orthorhombic Y<sub>7</sub>SbS<sub>5</sub> (Cmcm) | GGA-PBEsol | magnetic moment: 0.00 μB per formula unit
monoclinic Nb<sub>2</sub>Te<sub>2</sub>Se (C2/m) | LDA | magnetic moment: 0.00 μB per formula unit
orthorhombic Rb<sub>2</sub>PdTe<sub>2</sub> (Immm) | r2SCAN+rVV10 | magnetic moment: 0.00 μB per formula unit
CsFe3V2O10 (R3) | r2SCAN+U | magnetic moment: 0.00 μB per formula unit
RbFeTi3O8 (Cm) | r²SCAN | magnetic moment: 0.00 μB per formula unit
Co3Ir (Immm) | r²SCAN (remark: another spin order may be lower) | magnetic moment: 6.95 μB per formula unit
monoclinic Ga<sub>2</sub>Si<sub>5</sub>N<sub>8</sub> (Pm) | r²SCAN | magnetic moment: 0.00 μB per formula unit
CsSmSiS4 (P212121) | HSEsol (remark: 4f moments left out) | magnetic moment: 0.00 μB per formula unit
monoclinic BaPbI<sub>4</sub> (C2/m) | HSE06+D3 | magnetic moment: 0.00 μB per formula unit
TmAg2SbS4 (No. 3) | r²SCAN (remark: 4f moments left out) | magnetic moment: 0.00 μB per formula unit
monoclinic Al<sub>2</sub>GeO<sub>5</sub> (Cc) | r²SCAN | magnetic moment: 0.00 μB per formula unit
orthorhombic FeCo<sub>6</sub>Pd (Pmm2) | optB88-vdW (remark: another spin order may be lower) | magnetic moment: 12.43 μB per formula unit
triclinic HgNbSe<sub>3</sub> (P1) | r2SCAN+rVV10 (remark: the magnetic order is undecided) | magnetic moment: 0.91 μB per formula unit
tetragonal Au<sub>2</sub>GaBS<sub>4</sub> (I-4) | HSE | magnetic moment: 0.00 μB per formula unit
tetragonal Ca<sub>2</sub>Fe<sub>2</sub>OS<sub>2</sub>F<sub>2</sub> (I4/mmm) | optB88-vdW (remark: another spin order may be lower) | magnetic moment: 7.32 μB per formula unit
monoclinic Y<sub>2</sub>Mo<sub>3</sub>Si<sub>4</sub> (P2<sub>1</sub>/c) | r²SCAN | magnetic moment: 0.00 μB per formula unit